DFT results

NiAs (nickel arsenide) in P-6m2 was studied in r2SCAN, where its bandwidth of hyperbolic dispersion equals 0.00 eV and its ⟨ε2^inter⟩ (800–2500 nm) equals 51.
Mg4 Pt2 Y1 in P42/mnm was studied in r2SCAN, where its bandwidth of hyperbolic dispersion equals 0.00 eV and its ⟨ε2^inter⟩ (800–2500 nm) equals 39.
Within r2SCAN, BaCu3Ga in Imma is found to have a bandwidth of hyperbolic dispersion of 0.00 eV and a ⟨ε2^inter⟩ (800–2500 nm) of 41.
Au2 Ba1 Zn6 in P4/mmm was studied in r2SCAN, where its bandwidth of hyperbolic dispersion equals 0.00 eV and its ⟨ε2^inter⟩ (800–2500 nm) equals 40.
ZrNiAu in I4mm was studied in r2SCAN, where its bandwidth of hyperbolic dispersion equals 0.00 eV and its ⟨ε2^inter⟩ (800–2500 nm) equals 11.
Mg3Ni2 in R-3 was studied in r2SCAN, where its bandwidth of hyperbolic dispersion equals 0.00 eV and its ⟨ε2^inter⟩ (800–2500 nm) equals 38.
Within r2SCAN, In3 Rh3 Sn1 in R-3m is found to have a bandwidth of hyperbolic dispersion of 0.00 eV and a ⟨ε2^inter⟩ (800–2500 nm) of 33.
Ca1 In5 Mg4 in P4/mmm was studied in r2SCAN, where its bandwidth of hyperbolic dispersion equals 0.00 eV and its ⟨ε2^inter⟩ (800–2500 nm) equals 47.
Within r2SCAN, Ga1 In5 Mg8 in I-4 is found to have a bandwidth of hyperbolic dispersion of 0.00 eV and a ⟨ε2^inter⟩ (800–2500 nm) of 95.
CaLa2Si6 in P6/mmm was studied in r2SCAN, where its bandwidth of hyperbolic dispersion equals 0.00 eV and its ⟨ε2^inter⟩ (800–2500 nm) equals 42.
Within r2SCAN, Sc5Au4Zn in P4/mmm is found to have a bandwidth of hyperbolic dispersion of 0.00 eV and a ⟨ε2^inter⟩ (800–2500 nm) of 24.
Mg6Rh5Sn in Immm was studied in r2SCAN, where its bandwidth of hyperbolic dispersion equals 0.00 eV and its ⟨ε2^inter⟩ (800–2500 nm) equals 44.
Within r2SCAN+rVV10, LaCu2Sb2O4S2 in I4/mmm is found to have a bandwidth of hyperbolic dispersion of 0.52 eV and a ⟨ε2^inter⟩ (800–2500 nm) of 1.7.
Sc3Pt4Zn4 in Immm was studied in r2SCAN, where its bandwidth of hyperbolic dispersion equals 0.00 eV and its ⟨ε2^inter⟩ (800–2500 nm) equals 51.
Within r2SCAN, Ca1 Pt2 Sr1 Zn1 in Imm2 is found to have a bandwidth of hyperbolic dispersion of 0.00 eV and a ⟨ε2^inter⟩ (800–2500 nm) of 20.
Within r2SCAN, Ag8 Mg1 Sn2 in Immm is found to have a bandwidth of hyperbolic dispersion of 0.00 eV and a ⟨ε2^inter⟩ (800–2500 nm) of 48.
Mg3Pd2Ga in P4/mmm was studied in r2SCAN, where its bandwidth of hyperbolic dispersion equals 0.00 eV and its ⟨ε2^inter⟩ (800–2500 nm) equals 42.
BaLa in P4/nmm was studied in r2SCAN, where its bandwidth of hyperbolic dispersion equals 0.00 eV and its ⟨ε2^inter⟩ (800–2500 nm) equals 33.
Cu1 Hf2 Pt1 in P21/m was studied in r2SCAN, where its bandwidth of hyperbolic dispersion equals 0.00 eV and its ⟨ε2^inter⟩ (800–2500 nm) equals 38.
Within r2SCAN, SrPd3P2 in C2/m is found to have a bandwidth of hyperbolic dispersion of 0.00 eV and a ⟨ε2^inter⟩ (800–2500 nm) of 38.
Ga3 Ir1 Mg3 in C2/m was studied in r2SCAN, where its bandwidth of hyperbolic dispersion equals 0.00 eV and its ⟨ε2^inter⟩ (800–2500 nm) equals 44.
Within r2SCAN, CaPd2As2 in P4/nmm is found to have a bandwidth of hyperbolic dispersion of 0.00 eV and a ⟨ε2^inter⟩ (800–2500 nm) of 42.
Al6 Ga1 Mg1 in Amm2 was studied in r2SCAN, where its bandwidth of hyperbolic dispersion equals 0.00 eV and its ⟨ε2^inter⟩ (800–2500 nm) equals 82.
Within r2SCAN, CuGa2Se4 in P-42m is found to have a bandwidth of hyperbolic dispersion of 0.42 eV and a ⟨ε2^inter⟩ (800–2500 nm) of 2.9.